MgCd2S3 (Cmc21) was studied in r2SCAN+rVV10, where its crystal density equals 3.97 g/cc, its decomposition energy (negative if stable) equals 16 meV atom⁻¹ and its energy of cohesion equals 3.35 eV atom⁻¹.
Within HSE06+SOC, In0.25Al0.75As0.5625P0.4375/GaAs, (001) orientation, at the in-plane lattice constant of GaAs is found to have a conduction band offset of the second layer with respect to the first layer of -0.140 eV, a valence band offset of the first layer with respect to the second layer of -0.559 eV, a computed E_g(first layer) of 2.003 eV and a computed E_g(second layer) of 1.304 eV.
GaAlCrF6 (C2, #5) was studied in r2SCAN+U and HSE06, where its C11 equals 67.7 GPa, its C12 equals 41.4 GPa, its C13 equals 20.0 GPa, its C22 equals 78.5 GPa, its C23 equals 19.0 GPa and its C33 equals 29.6 GPa.
Within r2SCAN+rVV10 shifted to the HSE06 gap, C4H4N4O8 (P-1, #2) is found to have a refractive index in the long-wavelength limit of 1.69, an electronic part of the relative permittivity (ε_el) of 2.86, a real part of the complex refractive index at 589 nm of 1.72, an optical birefringence (λ → ∞) of 0.123, a Δn at 589 nm of 0.132 and an Abbe no. of 35.
Within HSE06 hybrid DFT, Cs3ThRu4Si2P2 (P4/nmm, #129) is found to have a computed energy band gap of 0.00 eV.
Within r2SCAN meta-GGA, Fe5Al8 (I-43m) is found to have an avg. on-site spring constant k of Fe of 135 N/m and an avg. on-site spring constant k of Al of 150 N/m.
NaLi2LaBi2 (P-3m1, #164) was studied in optB88-vdW, where its bulk elastic modulus equals 35 GPa.
C8H12N2S2Zn2 (Cmc21) was studied in r2SCAN+rVV10, where its G-modulus equals 16.4 GPa, its Young's modulus equals 41.6 GPa, its Poisson's coefficient ν equals 0.27, its crystal density equals 2.24 g/cc, its hydrostatic bulk modulus equals 26.0 GPa and its universal anisotropy equals 1.8.
Within r2SCAN meta-GGA, Na2PtO2 (Immm, #71) is found to have a mean Bader basin volume V_Bader of Na of 8.4 Å^3, a mean Bader basin volume V_Bader of Pt of 24.4 Å^3 and a mean Bader basin volume V_Bader of O of 13.2 Å^3.
Within GGA-PBEsol, ordered Hf0.5Ti0.5NiCuIn (I-4, #82) is found to have a ΔE_f of -0.19 eV atom⁻¹.
Within r2SCAN meta-GGA, MnNiAs2 (Pmn21, #31) (remark: metallic, and in good metals electrons carry most of the heat) is found to have a ratio of bulk modulus to shear modulus of 1.93, a longitudinal wave speed c_L of 4.48 km/s, a transverse speed of sound of 2.48 km/s, a Debye velocity of 2.77 km/s, a θ_D of 331 K and a minimum lattice thermal conductivity of 0.85 W/mK.
Within r2SCAN meta-GGA, Mg2ZnF6 (Pnnm, #58) is found to have an electronic part of the relative permittivity (ε_el) of 2.05, an ionic contribution to the dielectric constant of 3.16, an index of refraction (n) of 1.43, a Δn of 0.040, a R (below E_g) of 0.032 and an optical polarizability of 6.41 Å³ per formula unit.
Within r2SCAN+rVV10 and r2SCAN, Sn2SeS3 (Pm) is found to have a largest longitudinal piezoelectric stress constant of 0.08 C/m2, a largest longitudinal piezoelectric charge coefficient of 2.1 pC/N, a maximum shear piezoelectric response d_shear of 3.9 pC/N, a hydrostatic charge coefficient d_h (absolute value) of 1.3 pC/N, a maximum longitudinal piezoelectric voltage coefficient of 28.6 mV m/N and a largest squared electromechanical coupling coefficient for thickness vibration of 0.1 %.
ordered Sn0.5Ge0.5O2 (Cmmm, #65) was studied in HSE06 hybrid DFT, where its computed E_g (direct) equals 2.97 eV.
Within r2SCAN meta-GGA, LaCoAl4 (100) (Pmma, #51) (Al-terminated, with LaCoAl beneath) is found to have a work function of 3.96 eV.
Within r2SCAN meta-GGA, Li10N3Br (P-6m2, #187) is found to have an energy above the convex hull of 0.0 meV atom⁻¹, an energy of cohesion of 2.89 eV atom⁻¹ and a crystal density of 1.76 g/cc.
MgHf3As4 (Pm-3m, #221) was studied in MACE-MPA-0 (machine-learned potential), where its shear modulus (VRH average) equals 63.21 GPa, its Hill Young's modulus E_H equals 158.8 GPa, its elastic modulus C11 equals 251.8 GPa, its elastic modulus C12 equals 37.03 GPa, its elastic modulus C44 equals 43.67 GPa and its VRH Poisson's ratio equals 0.256.
Within GGA-PBEsol, ordered ZrSi0.5Ge0.5O4 (I-4m2, #119) (+2% biaxial strain parallel to (110)) is found to have a wavenumber of the lowest-lying optical phonon at the Brillouin zone centre (negative if imaginary) of 125.0 cm^-1, an average electronic part of the relative permittivity of 4.403 and an isotropically averaged refractive index n(λ → ∞) of 2.098.
Within r2SCAN+rVV10, BaGa4Te7 (Pmn21, #31) is found to have an a-axis electron effective mass of 0.15 m_0, an electron m* (∥ c) of 1.7 m_0 and an effective mass of electrons along the crystallographic b axis of 2.9 m_0.
Ca3Ga4Al7 (C2/m, #12) was studied in r2SCAN meta-GGA, where its C46 equals 1.7 GPa.
Within r2SCAN meta-GGA, PbMgCr2O8 (P-3m1, #164) is found to have a number of electrons in occupied 2p states per O atom of 4.8 and a band center ε_2p − E_VBM of occupied O states of -2.22 eV.
C14H14O7Zn (P21, #4) was studied in r2SCAN+rVV10, where its volume per atom equals 9.2 Å^3/atom.
Pb2WO5 (C2/m) was studied in r2SCAN meta-GGA, where its bulk elastic modulus equals 35 GPa.
Within r2SCAN meta-GGA, Y2Pt4AuSi3 (P-4m2, #115) is found to have a ΔE_f of -1.00 eV atom⁻¹.
Within r2SCAN meta-GGA, SrAlTaO5 (C2/c, #15) (calculated at 300 K) is found to have an upper cut-off frequency enclosing 50% of the integrated spectral thermal conductivity κ(ω) of 59 cm^-1 and an upper cut-off frequency enclosing 90% of the integrated spectral thermal conductivity κ(ω) of 319 cm^-1.
SrLa2Zn2Ga2 (R-3m) was studied in r2SCAN meta-GGA, where its imaginary part of the interband dielectric function at 3 eV equals 11 and its imaginary part of the interband dielectric function at 5 eV equals 5.2.
Li2SrSe2 (11-20) (P-3m1, #164) (6.4 Å thick film) was studied in TPSS (remark: doubtful: it includes the strain energy of another functional's geometry), where its surface energy equals 0.56 J m⁻².
Within r2SCAN+SOC, Y6PdCu5 (010) (Cmmm, #65) (7.3 Å thick film) is found to have an average DOS within approximately ±0.2 eV of the Fermi level of 0.821 states/eV per atom.
Cu5Ge2Se7 (C2, #5) was studied in r2SCAN meta-GGA, where its electronic DOS at the Fermi energy equals 0.36 per eV per atom.
Within r2SCAN+rVV10 with HSE06 band edges, a cubic YNiBi (100)/sodalite-type Ca4Al6O13 (100) stack is found to have a valence band offset of the film with respect to the substrate of 4.88 eV and a conduction band offset of the film with respect to the substrate of -0.50 eV.
sodium aluminum hydride (NaAlH4) (Cmcm, #63) was studied in r2SCAN meta-GGA, where its shortest Al–H bond length equals 1.62 Å and its shortest Na–H bond length equals 2.25 Å.
Within r2SCAN meta-GGA, Pd4InSn (C2/m, #12) is found to have an imaginary part of the interband dielectric function at 3 eV of 6.5 and an imaginary part of the interband dielectric function at 5 eV of 6.5.